{"formula": "La2RuGa12", "sg": "P4/nbm, no. 125", "xc": "r2SCAN", "states at the Fermi level [per eV per atom]": 0.27}
{"formula": "LaSc2Ga3", "sg": "P4/mmm, no. 123", "xc": "r2SCAN", "states at the Fermi level [per eV per atom]": 0.44}
{"formula": "SnRuS", "sg": "P2_1/c, no. 14", "xc": "r2SCAN", "states at the Fermi level [per eV per atom]": 0.42}
{"formula": "Mn2Pt9Bi", "sg": "P4/mmm", "xc": "r2SCAN", "states at the Fermi level [per eV per atom]": 0.64}
{"formula": "Ca4ZnIn", "sg": "C2/c", "xc": "r2SCAN", "states at the Fermi level [per eV per atom]": 0.53}
{"formula": "VMo2Cr", "sg": "P4/mmm, no. 123", "xc": "r2SCAN", "states at the Fermi level [per eV per atom]": 0.47}
{"formula": "La4SnBiN", "sg": "Cmcm, no. 63", "xc": "r2SCAN+rVV10", "states at the Fermi level [per eV per atom]": 0.49}
{"formula": "Au5Ga2Ge2", "sg": "C2/m, no. 12", "xc": "r2SCAN", "states at the Fermi level [per eV per atom]": 0.37}